First-principles data

K4Hg2PoSe (space group I4_1/amd, no. 141) by r²SCAN+rVV10, harmonic, at constant volume => Cv (r2SCAN, harmonic, T = 298 K) 196.0 J/(mol K)
Fr6Te2S (space group I4/mmm, no. 139) by r²SCAN+rVV10, harmonic, at constant volume => Cv (r2SCAN, harmonic, T = 298 K) 222.3 J/(mol K)
Al2W3N6 (space group Cm, no. 8) by r²SCAN, harmonic, at constant volume => Cv (r2SCAN, harmonic, T = 298 K) 180 J/(mol K)
ScOBr (space group Pmmn) by r²SCAN+D4, harmonic, at constant volume => Cv (r2SCAN, harmonic, T = 298 K) 62.7 J/(mol K)